First-principles data

Calculations on monoclinic MgZn₃S₃Se (space group No. 8) with DFT (r2SCAN) yield an elastic Debye temperature of 328.3 K.
Calculations on tetragonal Ba₂SrSnO (space group No. 123) with DFT (LDA) yield an elastic Debye temperature of 250.9 K.